DFT-r2SCAN run on ZnFeP2O7 [P1] (remark: doubtful: the cell and its end members may not have kept one structure) finished: ΔE_mix vs. C2/m Fe2P2O7 and C2/m Zn2P2O7 = -18.80 meV atom⁻¹